{"compound": "amorphous Y0.79Al0.21O1.348N0.101", "method": "r2SCAN+rVV10", "remark": "a learned potential made the glass", "harmonic c_V at 500 K [J/(g K)]": 0.556, "harmonic c_V at 600 K [J/(g K)]": 0.573}
{"compound": "amorphous 71.8SiO2·16B2O3·6.4P2O5·5.8Li2O", "method": "r2SCAN+rVV10", "remark": "a learned potential made the glass; the cells have voids", "harmonic c_V at 500 K [J/(g K)]": 1.05, "harmonic c_V at 600 K [J/(g K)]": 1.12}
{"compound": "amorphous Co79Hf16Ta5", "method": "DFT-r2SCAN", "remark": "a learned potential made the glass", "harmonic c_V at 500 K [J/(g K)]": 0.289, "harmonic c_V at 600 K [J/(g K)]": 0.291}
{"compound": "amorphous B0.53Si0.47O0.779N0.637", "method": "r2SCAN+rVV10", "remark": "a learned potential made the glass", "harmonic c_V at 100 K [J/(g K)]": 0.240, "harmonic c_V at 150 K [J/(g K)]": 0.397, "harmonic c_V at 200 K [J/(g K)]": 0.541, "harmonic c_V at 250 K [J/(g K)]": 0.669, "harmonic c_V at 300 K [J/(g K)]": 0.782, "harmonic c_V at 400 K [J/(g K)]": 0.962}
{"compound": "amorphous As32Te29Se39", "method": "r2SCAN+rVV10", "remark": "a learned potential made the glass", "harmonic c_V at 100 K [J/(g K)]": 0.203, "harmonic c_V at 150 K [J/(g K)]": 0.234, "harmonic c_V at 200 K [J/(g K)]": 0.249, "harmonic c_V at 250 K [J/(g K)]": 0.257, "harmonic c_V at 300 K [J/(g K)]": 0.261, "harmonic c_V at 400 K [J/(g K)]": 0.266}
{"compound": "amorphous 61.3Al2O3·38.7TiO2", "method": "r2SCAN+rVV10", "remark": "a learned potential made the glass", "harmonic c_V at 500 K [J/(g K)]": 0.951, "harmonic c_V at 600 K [J/(g K)]": 0.999}
{"compound": "amorphous 76ZrO2·12HfO2·12TiO2", "method": "r2SCAN+rVV10", "remark": "a learned potential made the glass", "harmonic c_V at 500 K [J/(g K)]": 0.520, "harmonic c_V at 600 K [J/(g K)]": 0.537}
{"compound": "amorphous C51H20Si16N13 at 2.572 g/cm³", "method": "r2SCAN+rVV10", "remark": "a learned potential made the glass; the alloy has partly unmixed", "harmonic c_V at 100 K [J/(g K)]": 0.155, "harmonic c_V at 150 K [J/(g K)]": 0.312, "harmonic c_V at 200 K [J/(g K)]": 0.474, "harmonic c_V at 250 K [J/(g K)]": 0.631, "harmonic c_V at 300 K [J/(g K)]": 0.777, "harmonic c_V at 400 K [J/(g K)]": 1.03}
{"compound": "amorphous 25La2O3·21.9Nb2O5·43.8ZrO2·9.4Bi2O3", "method": "r2SCAN+rVV10", "remark": "a learned potential made the glass", "harmonic c_V at 100 K [J/(g K)]": 0.171, "harmonic c_V at 150 K [J/(g K)]": 0.248, "harmonic c_V at 200 K [J/(g K)]": 0.306, "harmonic c_V at 250 K [J/(g K)]": 0.347, "harmonic c_V at 300 K [J/(g K)]": 0.377, "harmonic c_V at 400 K [J/(g K)]": 0.414}
{"compound": "amorphous Hf39Al32Zr29 oxide", "method": "r2SCAN+rVV10", "remark": "a learned potential made the glass", "harmonic c_V at 500 K [J/(g K)]": 0.463, "harmonic c_V at 600 K [J/(g K)]": 0.481}
{"compound": "amorphous 71.8TiO2·23.7Ta2O5·4.5Lu2O3", "method": "r2SCAN+rVV10", "remark": "a learned potential made the glass", "harmonic c_V at 100 K [J/(g K)]": 0.162, "harmonic c_V at 150 K [J/(g K)]": 0.249, "harmonic c_V at 200 K [J/(g K)]": 0.318, "harmonic c_V at 250 K [J/(g K)]": 0.371, "harmonic c_V at 300 K [J/(g K)]": 0.410, "harmonic c_V at 400 K [J/(g K)]": 0.462}
{"compound": "amorphous Ge18As32S50", "method": "r2SCAN+rVV10", "remark": "a learned potential made the glass", "harmonic c_V at 100 K [J/(g K)]": 0.258, "harmonic c_V at 150 K [J/(g K)]": 0.334, "harmonic c_V at 200 K [J/(g K)]": 0.380, "harmonic c_V at 250 K [J/(g K)]": 0.407, "harmonic c_V at 300 K [J/(g K)]": 0.424, "harmonic c_V at 400 K [J/(g K)]": 0.443}